Simulation summary

compound	symmetry	functional	volume of the unit cell (Z = 4) [Å³]
tetragonal Ge3Mo5	I4/mcm, #140	r²SCAN	481.0